Calculated properties

DD-RSH-CAM gives a Ba atom occupying a Ga lattice site (BaGa) in wurtzite GaN (P6$_{3}$mc) (remark: further charges may be stable) a ZPL of the conduction-band-to-defect transition (initial charge state 0) of 1.86 eV, a structural relaxation energy after a defect of charge 0 captures an electron of 0.69 eV, an average phonon energy for electron capture in charge state 0 of 53 meV, a HR factor S, lower limit (e⁻ capture, charge state 0) of 13.1, a classical electron capture barrier ΔE$_{b}$ (initial charge 0) of 0.49 eV and a vertical emission energy for radiative electron capture by the 0 state of 1.17 eV. r2SCAN+rVV10 with HSE06 band edges gives a missing Al atom (VAl) in In$_{7}$AlP$_{8}$ (F$\bar{4}$3m) (remark: further charges may be stable) a ZPL of the conduction-band-to-defect transition (initial charge state -2) of 0.95 eV, a structural relaxation energy after a defect of charge -2 captures an electron of 0.15 eV, an average phonon energy for electron capture in charge state -2 of 23 meV and a vertical emission energy for radiative electron capture by the -2 state of 0.80 eV. r2SCAN with HSE06 band edges predicts that Sn on Zn's site in Cu2ZnSnS4 (I-42m) (remark: further charges may be stable) has a ZPL of the conduction-band-to-defect transition (initial charge state +2) of 0.62 eV, a structural relaxation energy after a defect of charge +2 captures an electron of 0.42 eV, an average phonon energy for electron capture in charge state +2 of 28 meV, a HR factor S, lower limit (e⁻ capture, charge state +2) of 14.8 and a classical electron capture barrier ΔE$_{b}$ (initial charge +2) of 0.02 eV. HSE06 gives antisite B on the Al sublattice (BAl) in Al$_{7}$BN$_{8}$ (Cm) (Wyckoff position 2a (0.52, 0, 0.0)) a ZPL of the conduction-band-to-defect transition (initial charge state +1) of 4.19 eV, a structural relaxation energy after a defect of charge +1 captures an electron of 1.18 eV, an average phonon energy for electron capture in charge state +1 of 78 meV, a HR factor S, lower limit (e⁻ capture, charge state +1) of 15.1, a classical electron capture barrier ΔE$_{b}$ (initial charge +1) of 1.93 eV and a vertical emission energy for radiative electron capture by the +1 state of 3.02 eV. r2SCAN with HSE06 band edges gives a Gd atom occupying a Li lattice site (GdLi) in Li$_{8}$Nb$_{2}$O$_{9}$ (P$\bar{1}$) (lattice site 2i, frac. coords [0.29, 0.63, 0.05]) (remark: further charges may be stable) a zero-phonon transition energy for hole capture by the q = +1 defect of 3.99 eV. r2SCAN with HSE06 band edges gives a Co atom occupying an Y lattice site (CoY) in Sr$_{6}$YAl(BO$_{3}$)$_{6}$ (R$\bar{3}$) (remark: further charges may be stable) a ZPL of the conduction-band-to-defect transition (initial charge state 0) of 4.36 eV, a structural relaxation energy after a defect of charge 0 captures an electron of 1.15 eV, an average phonon energy for electron capture in charge state 0 of 84 meV, a HR factor S, lower limit (e⁻ capture, charge state 0) of 13.8, a classical electron capture barrier ΔE$_{b}$ (initial charge 0) of 2.23 eV and a vertical emission energy for radiative electron capture by the 0 state of 3.20 eV. r2SCAN+rVV10 with HSE06 band edges predicts that a missing Se atom (VSe) in 3R-MoSeS has a zero-phonon transition energy for hole capture by the q = -1 defect of 0.74 eV, an E$_{rel}$ (h⁺ capture at q = -1) of 0.09 eV, an average vibrational quantum for hole capture by a center of charge -1 of 24 meV, a lower limit on the Huang–Rhys factor for hole capture by a center of charge -1 of 3.5, a classical barrier ΔE$_{b}$ for non-radiative hole capture in the -1 charge state of 1.24 eV and an emission maximum assuming radiative hole capture by a center of charge -1 of 0.66 eV. HSE06 gives an Au atom occupying an In lattice site (AuIn) in ZnInGaO$_{4}$ (R3m) a ZPL of the conduction-band-to-defect transition (initial charge state +1) of 1.54 eV, a structural relaxation energy after a defect of charge +1 captures an electron of 1.26 eV, an average phonon energy for electron capture in charge state +1 of 53 meV, a HR factor S, lower limit (e⁻ capture, charge state +1) of 23.7 and a classical electron capture barrier ΔE$_{b}$ (initial charge +1) of 0.02 eV. r2SCAN+rVV10 with HSE06 band edges predicts that a missing Li atom (VLi) in LiNbCl$_{6}$ (R$\bar{3}$) (remark: The perfect crystal gains by a distortion that a defect or a carrier set off in another calculation, so it is probably unstable at 0 K, and these numbers are for the undistorted form) has a ZPL of the conduction-band-to-defect transition (initial charge state 0) of 2.21 eV, a structural relaxation energy after a defect of charge 0 captures an electron of 1.34 eV, an average phonon energy for electron capture in charge state 0 of 28 meV, a HR factor S, lower limit (e⁻ capture, charge state 0) of 48.0, a classical electron capture barrier ΔE$_{b}$ (initial charge 0) of 0.14 eV and a vertical emission energy for radiative electron capture by the 0 state of 0.87 eV. r2SCAN with HSE06 band edges predicts that a Fe atom occupying a Ga lattice site (FeGa) in SrLaGaO$_{4}$ (I4mm) (remark: further charges may be stable) has a ZPL of the conduction-band-to-defect transition (initial charge state +1) of 2.81 eV, a structural relaxation energy after a defect of charge +1 captures an electron of 1.10 eV, an average phonon energy for electron capture in charge state +1 of 83 meV, a HR factor S, lower limit (e⁻ capture, charge state +1) of 13.2 and a vertical emission energy for radiative electron capture by the +1 state of 1.71 eV. r2SCAN+rVV10 with HSE06 band edges predicts that Mo vacancy in 2H-MoSe2 (P63/mmc) (remark: The perfect crystal gains by a distortion that a defect or a carrier set off in another calculation, so it is probably unstable at 0 K, and these numbers are for the undistorted form) has a ZPL of the conduction-band-to-defect transition (initial charge state 0) of 1.01 eV, a structural relaxation energy after a defect of charge 0 captures an electron of 0.10 eV, an average phonon energy for electron capture in charge state 0 of 18 meV, a HR factor S, lower limit (e⁻ capture, charge state 0) of 5.7, a classical electron capture barrier ΔE$_{b}$ (initial charge 0) of 2.04 eV and a vertical emission energy for radiative electron capture by the 0 state of 0.91 eV. r2SCAN with HSE06 band edges gives an O interstitial (O$_{\mathrm{i}}$) in CaGa$_{2}$O$_{4}$ (Pna2$_{1}$) a zero-phonon transition energy for hole capture by the q = -1 defect of 2.77 eV and a classical barrier ΔE$_{b}$ for non-radiative hole capture in the -1 charge state of 0.03 eV.